Compound; Theory; Remark; Result
Y0.5Bi0.5GaO3/YGaO3 on a (001) YGaO3 substrate; a dielectric-dependent hybrid with spin–orbit coupling; -; "valence band offset of Y0.5Bi0.5GaO3 with respect to YGaO3 1.263 eV; theoretical band gap of Y0.5Bi0.5GaO3 4.325 eV; theoretical band gap of YGaO3 6.492 eV"
β-Al0.75In0.25GaO3/β-Al0.5In0.25Ga1.25O3 on a (−201) β-Ga2O3 substrate; a dielectric-dependent hybrid with spin–orbit coupling; this method failed a lab check: barrier for holes; valence band offset of β-Al0.75In0.25GaO3 with respect to β-Al0.5In0.25Ga1.25O3 -0.103 eV
La0.5Y0.5Al0.5In0.5O3/Ba0.5Sr0.5TiO3 on a (001) NdGaO3 substrate; a dielectric-dependent hybrid with spin–orbit coupling; -; "valence band offset of La0.5Y0.5Al0.5In0.5O3 with respect to Ba0.5Sr0.5TiO3 -0.491 eV; theoretical band gap of La0.5Y0.5Al0.5In0.5O3 6.42 eV; theoretical band gap of Ba0.5Sr0.5TiO3 3.30 eV"
PbGeO3/LaAlO3 on PbGeO3(001); a dielectric-dependent hybrid with spin–orbit coupling; -; "valence band offset of PbGeO3 with respect to LaAlO3 0.797 eV; theoretical band gap of PbGeO3 0.824 eV; theoretical band gap of LaAlO3 5.520 eV"